CuRuO(AsO4) (P-1); HSE06; computed bandgap: 1.5 eV
RbCr(C2O4)2·2H2O (C2/m); HSE06; computed bandgap: 5.0 eV